We ran HSE06 with spin–orbit coupling on InGaSb (6.25% In)/AlGaSb (25% Al), coherently strained to (001)-oriented GaSb and found that its E$_{c}$(Al$_{0.25}$Ga$_{0.75}$Sb) - E$_{c}$(In$_{0.0625}$Ga$_{0.9375}$Sb) is 0.247 eV, its E$_{v}$(In$_{0.0625}$Ga$_{0.9375}$Sb) - E$_{v}$(Al$_{0.25}$Ga$_{0.75}$Sb) is 0.134 eV, its theoretical bandgap of In$_{0.0625}$Ga$_{0.9375}$Sb is 0.499 eV and its theoretical bandgap of Al$_{0.25}$Ga$_{0.75}$Sb is 0.880 eV.

We ran HSE06 with spin–orbit coupling on Al0.4375Ga0.5625As/Al0.1875Ga0.8125As on GaAs(001) and found that its E$_{c}$(Al$_{0.1875}$Ga$_{0.8125}$As) - E$_{c}$(Al$_{0.4375}$Ga$_{0.5625}$As) is -0.236 eV, its E$_{v}$(Al$_{0.4375}$Ga$_{0.5625}$As) - E$_{v}$(Al$_{0.1875}$Ga$_{0.8125}$As) is -0.145 eV, its theoretical bandgap of Al$_{0.4375}$Ga$_{0.5625}$As is 1.92 eV and its theoretical bandgap of Al$_{0.1875}$Ga$_{0.8125}$As is 1.53 eV.